DFT results

Task: estimate the PBEsol result for tetragonal Co₂Cu in #123 (remark: another spin order may be lower).
Answer: net magnetic moment 3.51 μB per formula unit

Q: What does r²SCAN+rVV10 give for monoclinic SrAgVTe₃ in #11?
A: The net magnetic moment is 2.01 μB per formula unit.

Task: estimate the HSE06 result for trigonal Sc₂O₃ in #164.
Answer: net magnetic moment 0.00 μB per formula unit

Task: estimate the SCAN result for tetragonal Li₂CrCoP₂ in #115 (remark: doubtful; another spin order may be lower).
Answer: net magnetic moment 1.60 μB per formula unit

Q: What does r²SCAN give for tetragonal MgRu₂RhIr₂ in #99?
A: The net magnetic moment is 0.00 μB per formula unit.

Q: What does r²SCAN give for tetragonal TiMn₄Co₁₀Ge₅ in #87?
A: The net magnetic moment is 22.01 μB per formula unit.

Q: What does r²SCAN give for cubic LiNiBi in #216?
A: The net magnetic moment is 0.00 μB per formula unit.

Task: estimate the r²SCAN result for tetragonal HfTi₈ in #139.
Answer: net magnetic moment 0.00 μB per formula unit

Q: What does OFR2 give for Pt6NiBi in P4/mmm (remark: another spin order may be lower)?
A: The net magnetic moment is 1.50 μB per formula unit.

Q: What does r²SCAN give for Mo4GaAlC2 in P-6m2?
A: The net magnetic moment is 0.00 μB per formula unit.

Q: What does r²SCAN give for rhombohedral NiAgF₂ in #166?
A: The net magnetic moment is 1.93 μB per formula unit.

Q: What does r²SCAN give for rhombohedral SrBeSi₂N₄ in #146?
A: The net magnetic moment is 0.00 μB per formula unit.

Q: What does r²SCAN give for Cr2VN3 in P-62m (remark: the magnetic order is undecided)?
A: The net magnetic moment is 1.30 μB per formula unit.

Q: What does r²SCAN give for rhombohedral Rh₃Bi₂ in #166?
A: The net magnetic moment is 0.00 μB per formula unit.

Q: What does r²SCAN+rVV10 give for MoPd3 in R-3m?
A: The net magnetic moment is 0.00 μB per formula unit.

Task: estimate the PBEsol result for tetragonal TaMoCo₅Ni in #123 (remark: another spin order may be lower).
Answer: net magnetic moment 0.78 μB per formula unit